Calculated properties

| Crystal | Symmetry | Functional | Result |
|---|---|---|---|
| FePt2Ni intermetallic | P4/mmm | DFT-PBEsol | cell volume V 52.75 Å³; number of formula units Z 1 |
| MoPd3Se8 (molybdenum palladium selenide) | R-3 | DFT-PBEsol | conventional cell volume (hexagonal axes) 688.6 Å³; number of atoms in the cell 36 |
| AuAg2Cd intermetallic | P-3m1 | DFT-PBEsol | conventional cell volume 69.55 Å³; number of atoms in the cell 4; volume per atom 17.39 Å³ |
| La5MgAl4 intermetallic | P4/mmm | DFT-r2SCAN | volume of the conventional unit cell 285.2 Å³; number of atoms in the cell 10; volume per atom 28.52 Å³ |
| CaLa3N (calcium lanthanum nitride) | Pm-3m | r2SCAN+rVV10 | conventional cell volume (Z = 1) 146.4 Å³ |
| CsKH2Br4 | I422 | WC | unit cell volume 493.5 Å³; number of formula units Z 2 |
| LiBaBiTe (lithium barium bismuth telluride) | Imm2 | r2SCAN+rVV10 | conventional cell volume (Z = 4) 508.5 Å³ |
| ScIrV2O8 | Pnnm | r2SCAN+U | unit cell volume 299.8 Å³; number of formula units Z 2 |
| AgI (silver iodide) | F-43m | r2SCAN+rVV10 | volume of the conventional unit cell (Z = 4) 276.9 Å³; volume per atom 34.61 Å³ |
| ZrSrP2O8 | C2/m | MACE-MPA-0 (machine-learned potential) | unit cell volume 352.5 Å³; number of atoms in the cell 24 |
| TiHfCN | P3m1 | DFT-r2SCAN | unit cell volume 43.99 Å³; number of formula units Z 1 |
| NaLi5YSb3 (sodium lithium yttrium antimonide) | P6_3mc | DFT-HSE06 | unit cell volume 438.4 Å³; number of formula units Z 2; volume per atom 21.92 Å³ |
| Lu2InN3 | P-3m1 | DFT-PBE | volume of the conventional unit cell (Z = 1) 80.68 Å³; volume per atom 13.45 Å³ |
| Sc2GeSiO7 | Cm | SevenNet-0+D3(BJ) (machine-learned potential) | unit cell volume 266.3 Å³; number of formula units Z 2 |
| LaCd2Si2 (lanthanum cadmium silicide) | I4/mmm | DFT-r2SCAN | conventional cell volume 227.8 Å³; number of atoms in the cell 10 |
| Ru4Zr3Ge | Im-3m | r2SCAN+D3(BJ) | cell volume (Z = 2) 256.1 Å³ |